Calculated properties

According to GGA-PBEsol, TaN (P63mc) has a cell volume (4 atoms) of 51.21 Å³.
At the r2SCAN+rVV10 level, ordered HgTe0.75Se0.25 (I-42m) shows a volume of the conventional unit cell of 531.8 Å³ and a number of atoms in the cell of 16.
At the r2SCAN meta-GGA level, WTiSiGe3 (Amm2) shows a unit-cell volume (Z = 2) of 179.5 Å³.
According to r2SCAN meta-GGA, ordered InP0.5As0.5 (C2/m) has a conventional cell volume (16 atoms) of 438.3 Å³.
At the r2SCAN+rVV10 level, MgZrAs2Se6 (P-3m1) shows a unit-cell volume (10 atoms) of 237.4 Å³ and a volume per atom of 23.74 Å³.
According to PET-OMat-S (machine-learned potential), AgCu2Zn (P4/mmm) has a cell volume V of 55.66 Å³ and a number of atoms in the cell of 4.
At the MS1 level, CdIn3Mg4 (P4/mmm) shows a conventional cell volume (Z = 1) of 178.0 Å³.
At the PBE0 level, BrF6K (F-43m) shows a volume of the unit cell (Z = 4) of 628.5 Å³.